DFT results

1. BaAu<sub>2</sub>Al<sub>3</sub> (C2/m, monoclinic): DFT (r2SCAN) nearest-neighbour bond length d(Au–Al) 2.57 angstrom, nearest-neighbour bond length d(Ba–Au) 3.43 angstrom
2. La<sub>7</sub>Ni<sub>3</sub> (P6<sub>3</sub>mc, hexagonal): DFT (r2SCAN) elastic shear modulus 5.9 GPa, elastic modulus 16.8 GPa, ν 0.43, density 6.71 g cm⁻³, bulk modulus 41.5 GPa, universal elastic anisotropy (A<sub>U</sub>) 4.8
3. Zn<sub>2</sub>NiCu (P4/mmm, tetragonal): HSEsol calculated energy gap 0.0 eV
4. Ti<sub>4</sub>CuZn<sub>3</sub> (P4/mmm, tetragonal): DFT (r2SCAN) largest local spin moment inside an integration sphere 0.72 μ_B
5. MgGa<sub>2</sub>Ge (P4/mmm, tetragonal): DFT (r2SCAN) L* (CIELAB colour) 93, CIELAB red-green coordinate a* 0.00, b* 3, chroma in the CIE L*a*b* colour space 3
6. Sc<sub>8</sub>Sb<sub>3</sub>PTe<sub>4</sub> (R-3m, rhombohedral): DFT (r2SCAN) bare intraband plasma frequency ħω_p 3.17 eV, minimum unscreened plasma energy over polarizations 2.86 eV, ħω of the lowest plasmon 16.33 eV, solar absorptance of an opaque sample 61 %, luminous transmittance of a 10 nm thick film 43 %, spectral extent of optical hyperbolicity 0.00 eV
7. RbK₂PtO₂ (Pnnm): DFT (r2SCAN) Rb 4p orbital occupancy per atom 6.0, normalized first moment of the occupied Rb 4p projected density of states about the VBM -12.25 eV, K 3p orbital occupancy per atom 5.9, normalized first moment of the occupied K 3p projected density of states about the VBM -14.51 eV, Pt 5d orbital occupancy per atom 8.6, normalized first moment of the occupied Pt 5d projected density of states about the VBM -2.67 eV
8. Ba<sub>2</sub>SiO<sub>4</sub> (Pnma, orthorhombic): DFT (r2SCAN) elastic shear modulus 25.1 GPa, elastic modulus 66.7 GPa, ν 0.33, density 4.65 g cm⁻³, bulk modulus 63.2 GPa, universal elastic anisotropy (A<sub>U</sub>) 1.3 [lab value: density 5.48 g/cm³ (Eu2+-activated phosphor)]
9. TaNb<sub>3</sub>Mo (P-1, triclinic): DFT (r2SCAN) Ta 5d contribution to N(E<sub>F</sub>) in states per eV per Ta atom 1.02, Nb 4d contribution to N(E<sub>F</sub>) in states per eV per Nb atom 1.04, Mo 4d contribution to N(E<sub>F</sub>) in states per eV per Mo atom 0.62
10. ScZrFeNi (P4mm): r2SCAN + SOC orbital moment μ<sub>L</sub> of Sc for spins parallel to the c axis -0.003 μ_B, Sc orbital moment for magnetization along the a axis -0.004 μ_B
11. La2PtAuAl6 (P4mm): DFT (r2SCAN) DOS at E<sub>F</sub> 0.40 per eV per atom
12. Rb<sub>2</sub>PoCl<sub>6</sub> (Fm-3m, cubic): HSE06+BSE E<sub>B</sub> of the lowest-lying direct exciton 1.118 eV, excitation energy of the lowest-lying bright excitonic state 3.132 eV, refractive index at 589 nm including excitonic effects 2.020
13. KP (P212121): HISS calculated energy gap 2.0 eV
14. 6H-SiC, B<sub>Si</sub> defect, 2b position, fractional coordinates 1/3, 2/3, 0.17: DD-RSH-CAM (remark: further charges may be stable) ZPL energy for electron capture by the 0 charge state 2.50 eV, relaxation energy E<sub>rel</sub> (electron capture, initial charge 0) 1.23 eV, mean phonon energy ħω for electron capture at q = 0 59 meV, lower-bound estimate of the Huang–Rhys parameter S for electron trapping in charge state 0 20.8, classical activation energy for non-radiative electron capture by a centre of charge 0 0.33 eV, emission peak energy for radiative electron capture in charge state 0 1.28 eV
15. La3ScSb4 (P2/c): r2SCAN+rVV10 plasma energy ħω_p 1.34 eV, rms electron group velocity at E<sub>F</sub> 4.67 ×10⁵ m/s, product of resistivity and mean free path 132 ×10⁻¹⁶ Ω m², lowest plasma frequency ω<sub>p</sub> 1.30 eV, ω<sub>p</sub>,max 1.41 eV, product of resistivity and electron mean free path along the most favourable axis 120 ×10⁻¹⁶ Ω m²
16. CaPd<sub>6</sub>Ga<sub>12</sub> (R-3m, rhombohedral): DFT (r2SCAN) (ρλ)_max (worst transport axis) 36.7 ×10⁻¹⁶ Ω m²